Simulation summary

hexagonal YSi2(11-20)/cubic GaAs(111)B junction; r2SCAN+rVV10 (remark: this method failed a lab check: work of separation); W_sep 1.39 J m-2
a-As0.17Sb0.23P0.09Se0.51; r2SCAN+rVV10 (remark: a learned potential made the glass); optical dielectric constant 11.5; zero-frequency dielectric constant 24.5
Y2RuNi3Ga4 in P-4m2, Al substituting for Ga (site 2 of 3), 1 in 16; r2SCAN meta-GGA; energy of substitution -0.05 eV
PbCdSn2S4 (lead cadmium tin sulfide) in Pm; HISS; calculated band gap E_g 0.52 eV
CoPd4Ni4 intermetallic in I4/mmm; GGA-PBEsol; V/N 12.4 Å³ per atom
La8AgIn2 intermetallic in Immm; r2SCAN meta-GGA; spectral width of the hyperbolic regime 0.00 eV; average interband contribution to Im(ε) in the 800–2500 nm range 49
HgIn4As4Se in R3m, T/K = 300; r2SCAN+rVV10; median speed of the phonons responsible for heat conduction along the easiest heat-flow direction 1.4 km s⁻¹; median relaxation time of heat-carrying phonons along the highest-κ direction 16 ps
Ni7Ga2Ge2 (nickel gallium germanide) in P-6m2; r2SCAN meta-GGA; intraband plasma frequency 4.81 eV; v_F,rms 5.31 ×10⁵ m/s; ρ·λ 11.8 ×10⁻¹⁶ Ω m²; lowest free-carrier plasma energy 2.02 eV; maximum Drude plasma frequency 5.71 eV; resistivity × MFP along the best axis 8.36 ×10⁻¹⁶ Ω m²